Computed values

DFT (r2SCAN) run on Ba2S4Zr (Cmce) finished: volume of the conventional unit cell = 786.8 Å³, number of atoms in the cell = 28
DFT (r2SCAN) run on Ag4BiIn (P-6m2) finished: unit cell volume (Z = 1) = 126.4 Å³
HSE06+D3 run on In2S5Te (P-1) finished: cell volume V = 733.8 Å³, number of formula units Z = 4
DFT (PBEsol) run on Cu2GeS3TeZn (Cm) finished: unit-cell volume (Z = 2) = 320.3 Å³
DFT (PBEsol) run on MgY3 (Pm-3m) finished: volume of the conventional unit cell = 115.2 Å³, number of atoms in the cell = 4, volume per atom = 28.80 Å³
DFT (r2SCAN) run on Ca3NP2Sc (Immm) finished: volume of the conventional unit cell (Z = 2) = 290.5 Å³
PET-OMAD-S (machine-learned potential) run on AlAs5BGa3 (R3m) finished: volume of the unit cell (hexagonal axes, 30 atoms) = 626.4 Å³
rVV10 run on NbSe2Te2W (P3m1) finished: unit cell volume = 148.7 Å³, number of formula units Z = 1
AM05 run on BaCa2PSb (P4mm) finished: volume of the conventional unit cell = 187.0 Å³, number of formula units Z = 1
DFT (r2SCAN) run on Cu3Ag3Zn2 (Amm2) finished: volume of the conventional unit cell = 228.6 Å³, number of formula units Z = 2
DFT (r2SCAN) run on Ag4AsO12PTa2 (P1) finished: unit-cell volume (Z = 1) = 280.6 Å³, volume per atom = 14.03 Å³
r2SCAN+U run on CoGe2MgO6 (P-1) finished: unit-cell volume = 219.6 Å³, number of atoms in the cell = 20
DFT (PBE) run on GeNi5Pt3Si7 (Pm) finished: volume of the unit cell = 218.4 Å³, number of formula units Z = 1
EAM (force field) run on Co2NiTa (I-4m2) finished: unit cell volume (8 atoms) = 97.49 Å³, volume per atom = 12.19 Å³
r2SCAN+rVV10 run on Bi2I10Sn3Sr2 (R-3m) finished: unit-cell volume (hexagonal axes, 51 atoms) = 2123 Å³
DFT (r2SCAN) run on GaK3O8P2 (C2/m) finished: volume of the unit cell (Z = 2) = 366.8 Å³